DFT results

At the r2SCAN+D3(BJ) level, GaPSiSe (P3m1) shows a unit cell volume of 89.35 Å³, a number of atoms in the cell of 4 and a volume per atom of 22.34 Å³. At the r2SCAN+D3(BJ)-ATM level, ZnHfS2O (Cc) shows a cell volume of 345.5 Å³, a number of formula units Z of 4 and a volume per atom of 17.27 Å³. At the PET-OMAD-S+D3(BJ) (machine-learned potential) level, Bi₅Sb₃Se₃Te₃ (Cm) shows a cell volume (Z = 2) of 814.4 Å³. According to PET-MAD-S 1.6 (machine-learned potential), ZrTiN (Pmn21) has a cell volume V (Z = 2) of 85.20 Å³.